| crystal | space group | method | result |
|---|---|---|---|
| Sm3Ir2Si2 | Cmcm, No. 63 | r²SCAN | conventional cell volume (Z = 4) 582.4 Å³; volume per atom 20.80 Å³ |
| SrPdSi2 | Cmcm, No. 63 | HSE06 | conventional cell volume 319.2 Å³; number of formula units Z 4 |